DFT results

According to r²SCAN, Sr4MgFe2O6S2 in P-4m2 has a vibrational entropy S_vib at T = 50 K of 22 J/(mol K), a vibrational entropy S_vib at T = 100 K of 98 J/(mol K), a vibrational entropy S_vib at T = 200 K of 250 J/(mol K), a vibrational entropy S_vib at T = 298 K of 370 J/(mol K), a vibrational entropy S_vib at T = 600 K of 609 J/(mol K) and a vibrational entropy S_vib at T = 1000 K of 795 J/(mol K).
At the r²SCAN level, PtB in P-3m1, No. 164 shows a S(298.15 K) of 48.44 J/(mol K).
At the r²SCAN level, TaW in Fd-3m, No. 227 shows a hull distance of 39 meV atom⁻¹, an atomisation energy per atom of 8.03 eV per atom, a D(EF) of 0.73 per eV per atom, a γ_band of 3.44 mJ/(mol K²), a volumetric mass density of 18.07 g cm⁻³ and a spin-orbit-corrected formation energy per atom of -0.065 eV per atom.
According to r²SCAN, La2ON in P-3m1, No. 164 has a hull distance of 91 meV atom⁻¹, an atomisation energy per atom of 6.16 eV per atom, a D(EF) of 0.44 per eV per atom, a γ_band of 4.16 mJ/(mol K²) and a volumetric mass density of 7.26 g cm⁻³.
At the r²SCAN, harmonic level, La2Be2O5 in C2/c, No. 15 shows a r2SCAN ratio of the top to the bottom of the first phonon gap (1 if gapless) of 1, a zero-point energy EZP from r2SCAN phonons of 75.8 meV atom⁻¹ and a vibrational contribution to the entropy at 298 K using the r²SCAN functional of 164.7 J/(mol K).
At the PBEsol+DMFT level, Os3Pd4 in C2/m, No. 12 shows a Sommerfeld constant of 16.814 mJ/(mol K²).
At the r²SCAN+rVV10 level, a-Si0.67La0.33O0.937N0.599 (remark: a learned potential made the glass) shows a vibrational entropy at 300 K of 1.97 k_B per atom and an energy of zero-point motion of 90.4 meV atom⁻¹.
At the GGA-PBEsol level, Be3RuTi4 in Im-3m shows an average linear thermal expansion coefficient at 300 K of 7.998 ppm/°C, a Grüneisen γ(300 K) of 1.376, a Cp (300 K) of 169.92 J/(mol K) and a S(298.15 K) of 172.40 J/(mol K).
According to a learned potential, harmonic, on a structure that the potential relaxed and DFT didn't, Na5Mn2AlF12 in P2_1/c, No. 14 has a MLIP ratio of the top to the bottom of the first phonon gap (1 if gapless) of 1.02, a zero-point energy from a machine-learned potential of 48.5 meV atom⁻¹ and a vibrational entropy at 298 K from a machine-learning potential of 506 J/(mol K).
At the r²SCAN level, co-substituted Au9In4 (Pd on 4/36 Au sites, Pb on 2/16 In sites) shows a reaction volume change ΔV/V0 (elements → compound) of -6.35 %, a heat of formation (ΔH_form) of -0.2008 eV/atom and a formation energy relative to competing phases of 0.0051 eV/atom.
According to r²SCAN, CaPtSn2 in Cmcm, No. 63 has a hull distance of 7 meV atom⁻¹, an atomisation energy per atom of 4.34 eV per atom, a D(EF) of 0.29 per eV per atom, a γ_band of 2.72 mJ/(mol K²), a volumetric mass density of 8.48 g cm⁻³ and a spin-orbit-corrected formation energy per atom of -0.752 eV per atom.
At the r²SCAN level, Zr3SiO8 in I-42m shows a vibrational entropy S_vib at T = 50 K of 8 J/(mol K), a vibrational entropy S_vib at T = 100 K of 38 J/(mol K), a vibrational entropy S_vib at T = 200 K of 116 J/(mol K), a vibrational entropy S_vib at T = 298 K of 191 J/(mol K), a vibrational entropy S_vib at T = 600 K of 361 J/(mol K) and a vibrational entropy S_vib at T = 1000 K of 505 J/(mol K).
At the r²SCAN level, Ca2Pd3Ge2 in C2/m shows a hull distance of 63 meV atom⁻¹, an atomisation energy per atom of 4.21 eV per atom, a D(EF) of 0.26 per eV per atom, a γ_band of 4.27 mJ/(mol K²) and a volumetric mass density of 6.59 g cm⁻³.
At the r²SCAN+rVV10 level, Tl3InNp2S6 in C2/m, No. 12 shows a hull distance of 45 meV atom⁻¹, an atomisation energy per atom of 4.36 eV per atom, a D(EF) of 0.03 per eV per atom, a γ_band of 0.7 mJ/(mol K²), a volumetric mass density of 7.36 g cm⁻³ and a spin-orbit-corrected formation energy per atom of -1.101 eV per atom.
At the r²SCAN level, HfNbSn4 in I4/mcm, No. 140 shows a hull distance of 61 meV atom⁻¹, an atomisation energy per atom of 4.44 eV per atom, a D(EF) of 0.59 per eV per atom, a γ_band of 8.28 mJ/(mol K²), a volumetric mass density of 8.73 g cm⁻³ and a spin-orbit-corrected formation energy per atom of -0.136 eV per atom.
According to PBEsol+DMFT, a (110)-oriented surface of RuIrCuAl in P4mm, No. 99 (4.0 Å thin film) has a Sommerfeld constant of 10.068 mJ/(mol K²).
At the r²SCAN level, Ba2Pt3AgSn4 in P-4m2, No. 115 shows a hull distance of 15 meV atom⁻¹, an atomisation energy per atom of 4.46 eV per atom, a D(EF) of 0.47 per eV per atom, a γ_band of 11.1 mJ/(mol K²), a volumetric mass density of 9.69 g cm⁻³ and a spin-orbit-corrected formation energy per atom of -0.735 eV per atom.
According to PBEsol+DMFT, Ca2CuF8 in C2/m, No. 12 (+3% isotropic strain within the (010) plane) has a Sommerfeld constant of 46.51 mJ/(mol K²).
At the r²SCAN level, WPd4Pt4 in I4/mmm, No. 139 shows a hull distance of 0.0 meV atom⁻¹, an atomisation energy per atom of 5.41 eV per atom, a D(EF) of 0.94 per eV per atom, a γ_band of 19.98 mJ/(mol K²), a volumetric mass density of 16.99 g cm⁻³ and a spin-orbit-corrected formation energy per atom of -0.169 eV per atom.
According to r²SCAN, ErV2Al20 in Fd-3m has a CV,m at 50 K of 76 J/(mol K), a CV,m at 100 K of 251 J/(mol K), a CV,m at 200 K of 442 J/(mol K), a CV,m at 298 K of 506 J/(mol K), a CV,m at 600 K of 557 J/(mol K) and a CV,m at 1000 K of 568 J/(mol K).
According to PBEsol+DMFT, Ru3Ir2Co2 in R-3m, No. 166 has a Sommerfeld constant of 36.127 mJ/(mol K²).
According to r²SCAN, Y3Mg3CuAgAl in P-6, No. 174 has a hull distance of 18 meV atom⁻¹, an atomisation energy per atom of 3.38 eV per atom, a D(EF) of 0.72 per eV per atom, a γ_band of 15.30 mJ/(mol K²) and a volumetric mass density of 4.34 g cm⁻³.
According to r²SCAN+U, CrSnRuO6 in P4_2nm, No. 102 has a CV,m at 50 K of 14.4 J/(mol K), a CV,m at 100 K of 54.0 J/(mol K), a CV,m at 200 K of 123.3 J/(mol K), a CV,m at 298 K of 163.8 J/(mol K), a CV,m at 600 K of 206.1 J/(mol K) and a CV,m at 1000 K of 216.9 J/(mol K).
At the GGA-PBEsol level, AgGaS2 in Cc, No. 9 (remark: doubtful: it relaxed to a cell whose proportions differ from the given one's by over 8%) shows a lowest optical-branch frequency at the BZ center (negative for an imaginary mode) of 33.02 cm-1, an average linear thermal expansion coefficient at 300 K of 5.479 ppm/°C, a Grüneisen γ(300 K) of 0.660, a Cp (300 K) of 91.16 J/(mol K) and a S(298.15 K) of 135.84 J/(mol K). As measured, AgGaS2 (I-42d) has a heat capacity of 97.6 J/(mol K) (292 K) and a standard entropy of 145.1 J/(mol K) (298 K, EMF). As measured, AgGaS2 (chalcopyrite, I-42d) has a linear thermal expansion coefficient of 3.33 10⁻⁶/K (301 K, average over axes, X-ray powder diffraction).